Computed values

## dimer-reconstructed surface with HO–Si–NH–Si(NH)–F units at an applied strain of −1%
VASP (PBE, half hole) results
O 1s BE shift: -0.08 eV
N 1s BE shift: -0.62 eV
Si(2p) core-electron binding energy shift at the left atom: 1.52 eV
Si 2p CLS (right atom): 1.92 eV

## HO-Si-CH2-Si-OCH3 dimer configuration (strain ε = −1%)
VASP (PBE, initial state) results
O 1s BE shift: -1.03 eV
Si 2p CLS (right atom): 0.57 eV

## H–Si–O–Si(CH2)(O)–F surface dimer (strain ε = +2%)
VASP (PBE, initial state) results
O 1s BE shift: -0.27 eV
Si 2p CLS (right atom): 1.25 eV